DFT results

Within r2SCAN meta-GGA, Lu5Co4Ge10 in P4/mbm is found to have a field gradient Vzz (Co) of 3.18 ×10²¹ V/m², a field gradient's asymmetry (Co) of 0.58, a quadrupole coupling size (Co) of 32.3 MHz and a highest NQR line (Co) of 6.69 MHz. Within r2SCAN+U, Ra2La4CuPtO10 in Cmmm is found to have a field gradient Vzz (Ra) of -15.1 ×10²¹ V/m², a field gradient's asymmetry (Ra) of 0.58, a field gradient Vzz (Cu) of -1.85 ×10²¹ V/m², a field gradient's asymmetry (Cu) of 0.86, a quadrupole coupling size (Cu) of 9.83 MHz and a highest NQR line (Cu) of 5.48 MHz. Within r2SCAN+rVV10, C16H10Fe2N2O5S in P-1 is found to have a field gradient Vzz (S) of 15.5 ×10²¹ V/m², a field gradient's asymmetry (S) of 0.65, a quadrupole coupling size (S) of 26.0 MHz and a highest NQR line (S) of 13.9 MHz. ScNiPt6 in P4/mmm was studied in r2SCAN meta-GGA, where its field gradient Vzz (Sc) equals -0.55 ×10²¹ V/m², its field gradient's asymmetry (Sc) equals 0.02, its quadrupole coupling size (Sc) equals 2.95 MHz, its highest NQR line (Sc) equals 0.632 MHz and its field gradient's asymmetry (Ni) equals 0.89. C7H11NO4S in P-1 was studied in r2SCAN+rVV10, where its field gradient Vzz (N) equals 3.06 ×10²¹ V/m², its field gradient's asymmetry (N) equals 0.24, its quadrupole coupling size (N) equals 1.51 MHz, its highest NQR line (N) equals 1.23 MHz, its field gradient Vzz (S) equals -0.98 ×10²¹ V/m² and its field gradient's asymmetry (S) equals 0.86. MnCo3P4 in Pm was studied in r2SCAN meta-GGA, where its field gradient Vzz (Mn) equals -3.08 ×10²¹ V/m², its field gradient's asymmetry (Mn) equals 0.68, its quadrupole coupling size (Mn) equals 24.6 MHz and its highest NQR line (Mn) equals 6.86 MHz. Within r2SCAN+rVV10, BeSnCl4 in Pmn21 is found to have a field gradient Vzz (Be) of 0.129 ×10²¹ V/m², a field gradient's asymmetry (Be) of 0.43, a quadrupole coupling size (Be) of 0.164 MHz, a highest NQR line (Be) of 0.085 MHz, a field gradient Vzz (Sn) of 8.52 ×10²¹ V/m² and a field gradient's asymmetry (Sn) of 0.37. C12H12Cl2N2Zn in P21/m was studied in r2SCAN+rVV10, where its field gradient Vzz (N) equals -6.05 ×10²¹ V/m², its field gradient's asymmetry (N) equals 0.13, its quadrupole coupling size (N) equals 2.99 MHz, its highest NQR line (N) equals 2.34 MHz, its field gradient Vzz (Zn) equals 4.44 ×10²¹ V/m² and its field gradient's asymmetry (Zn) equals 0.51. Ba2Sr3Ga4 in P21/c was studied in r2SCAN meta-GGA, where its field gradient Vzz (Ba) equals -9.22 ×10²¹ V/m², its field gradient's asymmetry (Ba) equals 0.80, its quadrupole coupling size (Ba) equals 52.6 MHz and its highest NQR line (Ba) equals 29.0 MHz. Ca5Se4S in Immm was studied in r2SCAN+rVV10, where its field gradient Vzz (S) equals -0.67 ×10²¹ V/m², its field gradient's asymmetry (S) equals 0.24, its quadrupole coupling size (S) equals 1.12 MHz and its highest NQR line (S) equals 0.567 MHz. Within r2SCAN meta-GGA, Mn2CoRu in P4/mmm is found to have a field gradient Vzz (Mn) of 0.06 ×10²¹ V/m², a field gradient's asymmetry (Mn) of 0.00, a quadrupole coupling size (Mn) of 0.511 MHz, a highest NQR line (Mn) of 0.153 MHz, a field gradient Vzz (Co) of 1.57 ×10²¹ V/m² and a field gradient's asymmetry (Co) of 0.00. Within r2SCAN meta-GGA, Mo2CoIr5 in Amm2 is found to have a field gradient Vzz (Co) of -2.14 ×10²¹ V/m², a field gradient's asymmetry (Co) of 0.35, a quadrupole coupling size (Co) of 21.8 MHz and a highest NQR line (Co) of 4.61 MHz.